Crystal; Method; Remark; Result
Ca(001) on LaScO₃(100); r2SCAN+rVV10; this method failed a lab check: a work of adhesion's change between two substrates; "work of separation W_sep 1.06 J/m^2; metal–substrate work of adhesion Wa (not exceeding 2σ_metal) 1.06 J/m^2; contact angle θ 23 deg"
Gd₃Ga₅O₁₂(110) [Ia-3d] grown on AgAlSe₂(101) [I-42d]; r2SCAN+rVV10; -; "work of separation W_sep 1.56 J/m^2; d_min (film–substrate) 1.75 Å; potential step due to the interface dipole -2.20 eV"
KAs(001) [P2₁2₁2₁] grown on BaTiO₃(100) [P4mm]; r2SCAN+rVV10; -; "work of separation W_sep 0.77 J/m^2; d_min (film–substrate) 2.62 Å; potential step due to the interface dipole -2.25 eV"
P21/c Pd7Se2(001) on Pm-3m KMgH3(110); r2SCAN+rVV10; this method failed a lab check: work of separation; work of separation W_sep 1.88 J/m^2
CuZn(110) on Ga-terminated Ti₂GaC(0001); r2SCAN+rVV10; -; "work of separation W_sep 2.65 J/m^2; metal–substrate work of adhesion Wa (not exceeding 2σ_metal) 2.65 J/m^2; contact angle θ 50 deg; metal–substrate distance 2.07 Å"
Ti₃AlC(111) [Pm-3m] grown on Ti₂AlN(0001) [P6₃/mmc]; r2SCAN+rVV10; -; "work of separation W_sep 5.84 J/m^2; d_min (film–substrate) 2.12 Å; CPD 0.469 eV"
P4/mmm MnPd(110) on P63/mmc Ru(0001); r2SCAN+rVV10; -; "work of separation W_sep 3.87 J/m^2; d_min (film–substrate) 2.45 Å; CPD -0.857 eV"
ZrSi₂(021) [Cmcm] grown on Sr₂Sn(001) [Pnma]; r2SCAN+rVV10; this method failed a lab check: work of separation; work of separation W_sep 1.52 J/m^2
P4/nmm Bi2OS2(001) on I4/mmm Sr2TiO4(001), fit 2; r2SCAN+rVV10; -; "work of separation W_sep 0.455 J/m^2; d_min (film–substrate) 2.28 Å; potential step due to the interface dipole 1.83 eV"
Bi₂Sn₂O₇(110) [Fd-3m] grown on ZnS(110) [F-43m]; r2SCAN+rVV10; -; "work of separation W_sep 0.68 J/m^2; d_min (film–substrate) 1.98 Å; potential step due to the interface dipole -0.44 eV"
KBr(100) [Fm-3m] grown on CeO₂(111) [Fm-3m]; r2SCAN+rVV10; -; "work of separation W_sep 0.300 J/m^2; d_min (film–substrate) 3.03 Å; potential step due to the interface dipole -0.295 eV"
Sr₃BiN(100) [Pm-3m] grown on BaCO₃(101) [Pnma]; r2SCAN+rVV10; -; "work of separation W_sep 0.80 J/m^2; d_min (film–substrate) 2.61 Å; potential step due to the interface dipole 0.18 eV"
Zr(10-10) [P6₃/mmc] grown on SrZn₂As₂(10-11) [P-3m1]; r2SCAN+rVV10; this method failed a lab check: work of separation; work of separation W_sep 1.99 J/m^2
Nb(110) [Im-3m] grown on KDyS₂(10-14) [R-3m]; r2SCAN+rVV10; this method failed a lab check: work of separation; work of separation W_sep 1.30 J/m^2
BaSrTi₂O₆(110) [I4mm] [perovskite (100)] grown on Ba₂MgWO₆(100) [Fm-3m]; r2SCAN+rVV10; -; "work of separation W_sep 2.91 J/m^2; d_min (film–substrate) 1.86 Å; potential step due to the interface dipole 2.63 eV"
NaAlF₄(010) [Cmcm] grown on Rb₂PtS₂(001) [Immm]; r2SCAN+rVV10; -; "work of separation W_sep 0.549 J/m^2; d_min (film–substrate) 2.77 Å; potential step due to the interface dipole 0.774 eV"